First-principles data

Calculations on PbBAsO5 in P31 with r2SCAN yield a Ps of 4.0 μC/cm2, an upper bound on the polarization switching barrier of 3.3 meV/atom, a potential-well depth of the polar phase (upper limit) of 3.3 meV/atom, an upper bound on the ideal switching field of 17.9 MV/cm and an energy difference ΔE (non-polar reference minus polar structure) of 3.3 meV/atom.

With HSE06, we obtain for conduction-band electrons in tetragonal TbAgSe2 in I4_1md a (PF/τ)_max (300 K) of 11 ×10¹⁰ W/(m K² s), a (PF/τ)_max (600 K) of 33 ×10¹⁰ W/(m K² s) and a (PF/τ)_max (900 K) of 57 ×10¹⁰ W/(m K² s).